DFT results

r²SCAN+rVV10 run on monoclinic Br6PbPt in C2/c, monoclinic finished: barycentre of the filled part of the Br 4p band referenced to the valence band edge E_v = -1.72 eV
r²SCAN+rVV10 run on tetragonal Br5Cs2Sb in I4mm, tetragonal finished: barycentre of the filled part of the Br 4p band referenced to the valence band edge E_v = -1.67 eV
r²SCAN+rVV10 run on tetragonal KPPdS4 in P4_2/mnm, tetragonal finished: barycentre of the filled part of the S 3p band referenced to the valence band edge E_v = -2.83 eV
DFT-r2SCAN run on orthorhombic Ca2CuS5U in Cmc2_1, orthorhombic finished: barycentre of the filled part of the S 3p band referenced to the valence band edge E_v = -2.71 eV
r²SCAN+rVV10 run on K3Sr2USe6 in C2/m finished: barycentre of the filled part of the Se 4p band referenced to the valence band edge E_v = -1.24 eV
r²SCAN+rVV10 run on monoclinic Te3Tl2Zr in P2_1/m, monoclinic finished: barycentre of the filled part of the Te 5s band referenced to the valence band edge E_v = -11.34 eV, tellurium 5p occupation number per atom = 4.4, barycentre of the filled part of the Te 5p band referenced to the valence band edge E_v = -2.76 eV
r²SCAN+rVV10 run on RbAc2AgS4 in Cmcm finished: barycentre of the filled part of the Ac 5f band referenced to the valence band edge E_v = -2.36 eV, sulfur 3p occupation number per atom = 4.8, barycentre of the filled part of the S 3p band referenced to the valence band edge E_v = -1.70 eV
r²SCAN+U+rVV10 run on monoclinic Br4GeMn in C2/m, monoclinic finished: barycentre of the filled part of the Br 4p band referenced to the valence band edge E_v = -2.57 eV